Simulation summary

WLaSrBaO₆ [No. 2] by r2SCAN+U shifted to the HSE06 gap => refractive index at 8° from [001] at a wavelength of 589 nm 1.92, principal refractive index at 589 nm (41° from a) 2.05, refractive index at 589 nm in a direction 42° from the b axis 2.08
MnBa₂Se₃ [No. 63] by r2SCAN+rVV10 shifted to the HSE06 gap => a-axis refractive index at 589 nm 2.46, n_b(589 nm) 2.36, refractive index for 589 nm light polarised parallel to the c-axis 2.42
HgH₄TeO₆ [No. 33] by r2SCAN+rVV10 shifted to the HSE06 gap => a-axis refractive index at 589 nm 1.80, n_b(589 nm) 1.89, refractive index for 589 nm light polarised parallel to the c-axis 1.79
SnTiTe₆ [No. 12] by r2SCAN+rVV10 shifted to the HSE06 gap => n_b(589 nm) 3.47, refractive index at 12° from [001] at a wavelength of 589 nm 4.54, principal refractive index at 589 nm (27° from a) 4.18
Hg₂KCs₃F₈ [No. 164] by r2SCAN shifted to the HSE06 gap => refractive index for 589 nm light polarised normal to the c axis 1.53, refractive index for 589 nm light polarised parallel to the c-axis 1.59
Cu₂BrCl₃ [No. 12] by r2SCAN+rVV10 shifted to the HSE06 gap => refractive index at 61° from [001] at a wavelength of 589 nm 1.85, n_b(589 nm) 2.38, principal refractive index at 589 nm (19° from a) 2.56
Ti₂Sr₅N₆ [No. 2] by r2SCAN shifted to the HSE06 gap => refractive index at 54° from [001] at a wavelength of 589 nm 2.50, refractive index at 589 nm in a direction 22° from the b axis 2.55, principal refractive index at 589 nm (19° from a) 2.58
ThBiNTe₂ [No. 129] by r2SCAN+rVV10 shifted to the HSE06 gap => refractive index for 589 nm light polarised normal to the c axis 2.39, refractive index for 589 nm light polarised parallel to the c-axis 4.23
TiMnO₄ [No. 13] by r2SCAN+U shifted to the HSE06 gap => principal refractive index at 589 nm (34° from a) 2.72, n_b(589 nm) 2.76, refractive index at 35° from [001] at a wavelength of 589 nm 2.89
Cr₂CaO₇ [No. 4] by r2SCAN shifted to the HSE06 gap => refractive index at 26° from [001] at a wavelength of 589 nm 1.98, n_b(589 nm) 2.00, principal refractive index at 589 nm (11° from a) 2.02
KErIn2I6 [R3] by r2SCAN+rVV10 shifted to the HSE06 gap => refractive index for 589 nm light polarised normal to the c axis 2.28, refractive index for 589 nm light polarised parallel to the c-axis 2.20
HgRa₃Ge₂O₈ [No. 164] by r2SCAN shifted to the HSE06 gap => refractive index for 589 nm light polarised normal to the c axis 1.96, refractive index for 589 nm light polarised parallel to the c-axis 2.04
K2PtO2 [Immm] by r2SCAN shifted to the HSE06 gap => a-axis refractive index at 589 nm 2.17, n_b(589 nm) 1.99, refractive index for 589 nm light polarised parallel to the c-axis 1.93
C₈H₆Cd₂I₄N₄ [No. 14] by r2SCAN+rVV10 shifted to the HSE06 gap => principal refractive index at 589 nm (37° from a) 2.10, n_b(589 nm) 2.20, refractive index at 11° from [001] at a wavelength of 589 nm 2.26
Rh₃PdK₃O₈ [No. 166] by r2SCAN shifted to the HSE06 gap => refractive index for 589 nm light polarised normal to the c axis 3.44, refractive index for 589 nm light polarised parallel to the c-axis 2.22
chalcopyrite AgGaSe2 [I-42d] by r2SCAN shifted to the HSE06 gap => refractive index for 589 nm light polarised normal to the c axis 3.00, refractive index for 589 nm light polarised parallel to the c-axis 2.87 [observed: refractive index 2.61 (single crystal, at 5300 nm, in the basal plane, 293 K), refractive index 2.58 (single crystal, along c)]